LaSr$_5$Zn$_6$ [No. 65]; DFT-r2SCAN; E_above_hull 39 meV per atom; cohesive energy (E$_{coh}$) 2.01 eV atom⁻¹; density of states at the Fermi level 0.64 per eV per atom; bare electronic specific heat coefficient γ 18.0 mJ/(mol K²); D$_{calc}$ 4.67 g cm⁻³
Cs$_4$MnSe$_4$ [No. 68]; r2SCAN+rVV10; C$_V$ at 50 K 146.7 J/(mol K); C$_V$ at 100 K 189.9 J/(mol K); C$_V$ at 200 K 212.4 J/(mol K); C$_V$ at 298 K 218.7 J/(mol K); C$_V$ at 600 K 223.2 J/(mol K); C$_V$ at 1000 K 224.1 J/(mol K)
B$_2$Fe$_4$Nb [No. 65]; DFT-r2SCAN; E_above_hull 74 meV per atom; cohesive energy (E$_{coh}$) 5.63 eV atom⁻¹; density of states at the Fermi level 0.36 per eV per atom; bare electronic specific heat coefficient γ 5.95 mJ/(mol K²); D$_{calc}$ 7.59 g cm⁻³
Ba$_3$Ir$_2$O$_9$Sr [No. 15]; DFT-r2SCAN; C$_V$ at 50 K 92 J/(mol K); C$_V$ at 100 K 171 J/(mol K); C$_V$ at 200 K 266 J/(mol K); C$_V$ at 298 K 310 J/(mol K); C$_V$ at 600 K 356 J/(mol K); C$_V$ at 1000 K 368 J/(mol K)
Sc3Ru3GeSi2 [P-62m]; DFT-r2SCAN; E_above_hull 97 meV per atom; cohesive energy (E$_{coh}$) 5.77 eV atom⁻¹; density of states at the Fermi level 0.30 per eV per atom; bare electronic specific heat coefficient γ 6.30 mJ/(mol K²); D$_{calc}$ 6.65 g cm⁻³
AlSbO4 [I41md]; r2SCAN, quasi-harmonic to first order, at constant pressure, with the electrons' part, if any; r2SCAN-calculated heat capacity Cp at 300 K 102.6 J/(mol K)
amorphous iron-zirconium-boron-phosphorus (65 at.% Fe, 5 at.% Zr, 17 at.% B and 13 at.% P); DFT-r2SCAN (remark: a learned potential made the glass); vibrational entropy S$_{vib}$ at 300 K 3.05 k_B per atom; ZPE 49.3 meV per atom
MoSe$_4$V [No. 51]; PBEsol+DMFT; coefficient of the T-linear term in the electronic heat capacity 11.496 mJ/(mol K²)
Ba$_5$In$_4$Zn [No. 123]; DFT-r2SCAN; E_above_hull 64 meV per atom; cohesive energy (E$_{coh}$) 2.57 eV atom⁻¹; density of states at the Fermi level 0.77 per eV per atom; bare electronic specific heat coefficient γ 18.3 mJ/(mol K²); D$_{calc}$ 5.31 g cm⁻³
VPt3 [Pm-3m]; DFT-r2SCAN; S$_{vib}$(50 K) 14.8 J/(mol K); S$_{vib}$(100 K) 51.6 J/(mol K); S$_{vib}$(200 K) 108.4 J/(mol K); S$_{vib}$(298 K) 145.6 J/(mol K); S$_{vib}$(600 K) 214.0 J/(mol K); S$_{vib}$(1000 K) 264.4 J/(mol K)
CoTa$_8$ [No. 139]; PBEsol+DMFT; coefficient of the T-linear term in the electronic heat capacity 20.286 mJ/(mol K²)
β′-AlNi$_2$Ti; DFT-r2SCAN; S$_{vib}$(50 K) 8.4 J/(mol K); S$_{vib}$(100 K) 33.6 J/(mol K); S$_{vib}$(200 K) 81.2 J/(mol K); S$_{vib}$(298 K) 115.6 J/(mol K); S$_{vib}$(600 K) 182.0 J/(mol K); S$_{vib}$(1000 K) 232.0 J/(mol K)